Simulation summary

r2SCANh gives Mg$_{3}$Cd$_{2}$O$_{5}$ [C2/m] a total magnetic moment per formula unit of 0.00 μB. r2SCAN meta-GGA predicts that FeBiAsS [P4/nmm] (remark: another spin order may be lower) has a total magnetic moment of 2.52 μB/formula unit. r2SCAN meta-GGA predicts that Cr$_{2}$MnSnN [P4/mmm] has a net moment per formula unit of 0.00 μB. DFT (PBEsol) gives FeMoSi$_{2}$ [P2$_{1}$] a total moment μ$_{tot}$ of 0.28 μB per formula unit. DFT-LDA gives RbCrF$_{6}$ [R$\bar{3}$] a net magnetic moment of 1.00 μB per formula unit. r2SCAN+rVV10 gives SnTe [Pm$\bar{3}$m] a net magnetic moment of 0.00 μB/formula unit. r2SCAN meta-GGA gives Ca$_{2}$LaMg$_{4}$Ge$_{4}$ [Immm] a total spin moment of 0.00 μB/formula unit. HSE06 hybrid DFT gives K$_{3}$TaNb$_{2}$O$_{9}$ [P$\bar{3}$] a net moment per formula unit of 0.00 μB. r2SCAN+U gives BaCaMoF$_{7}$ [P2$_{1}$/c] a total magnetic moment per formula unit of 3.0 μB. r2SCAN+U predicts that CrCl3 [C2/m] (remark: the magnetic order is undecided) has a total magnetic moment per formula unit of 3.0 μB. HSE06+D3 gives Cd$_{3}$ZnTe$_{4}$ [I$\bar{4}$2m] a net moment per formula unit of 0.00 μB. r2SCANh predicts that HgZn$_{8}$Fe$_{3}$(PO$_{4}$)$_{8}$ [P$\bar{1}$] (remark: the magnetic order is undecided) has a total magnetic moment per formula unit of 12.00 μB. HSE06 hybrid DFT gives Rb$_{2}$TiF$_{5}$ [Immm] (remark: other calculations of this phase find no net moment) a total magnetic moment per formula unit of 1.00 μB. r2SCAN meta-GGA gives Eu$_{4}$Re$_{6}$O$_{19}$ [I23] a net moment of 25.92 μB/formula unit. HSE06 hybrid DFT predicts that ScMg$_{3}$P$_{3}$ [R3m] has a magnetic moment of 0.00 μB per formula unit. r2SCAN meta-GGA gives MnGaAl [Amm2] a net magnetic moment of 0.00 μB per formula unit.